{"compound": "TlNa6F12", "space_group": "R-3", "method": "r2SCAN meta-GGA", "magnetic moment [μB/formula unit]": 3.00}
{"compound": "Y5Pt2In4", "space_group": "Pbam", "method": "r2SCAN meta-GGA", "magnetic moment [μB/formula unit]": 0.00}
{"compound": "Ti3HfC3N", "space_group": "P2_1/m", "method": "r2SCAN meta-GGA", "magnetic moment [μB/formula unit]": 0.00}
{"compound": "Ni3Ir8", "space_group": "C2/m", "method": "r2SCAN meta-GGA", "remark": "the magnetic order is undecided", "magnetic moment [μB/formula unit]": 2.81}
{"compound": "FeVO4", "space_group": "I41md", "method": "r2SCAN+rVV10", "magnetic moment [μB/formula unit]": 0.00}
{"compound": "Ti3TlS6", "space_group": "P-3m1", "method": "r2SCAN meta-GGA", "magnetic moment [μB/formula unit]": 0.00}
{"compound": "rhombohedral Sn2K2O3", "space_group": "R-3m", "method": "r2SCAN meta-GGA", "magnetic moment [μB/formula unit]": 0.00}
{"compound": "A15-type V3Ge", "method": "r2SCAN meta-GGA", "magnetic moment [μB/formula unit]": 0.49}
{"compound": "TaOsCu2O6", "space_group": "R-3", "method": "r2SCANh", "magnetic moment [μB/formula unit]": 0.00}
{"compound": "Cr4Te5Se3", "space_group": "R3", "method": "DFT-LDA", "remark": "another spin order may be lower", "magnetic moment [μB/formula unit]": 10.24}
{"compound": "Mn4O7F", "space_group": "Cc", "method": "r2SCAN+U", "magnetic moment [μB/formula unit]": 7.00}
{"compound": "V2Ti4Bi3K3O18", "space_group": "Pm", "method": "r2SCAN meta-GGA", "magnetic moment [μB/formula unit]": 0.00}
{"compound": "huntite-type gadolinium iron borate", "method": "LAK", "remark": "in its own antiferromagnetic order", "magnetic moment [μB/formula unit]": 0.00}
{"compound": "NbNa3Se4", "space_group": "I-43m", "method": "r2SCAN+rVV10", "magnetic moment [μB/formula unit]": 0.00}
{"compound": "Tc2K4NCl9", "space_group": "P4/mmm", "method": "r2SCAN meta-GGA", "magnetic moment [μB/formula unit]": 0.00}
{"compound": "AlZnNd", "space_group": "P-62m", "method": "BEEF-vdW", "remark": "another spin order may be lower", "magnetic moment [μB/formula unit]": 3.82}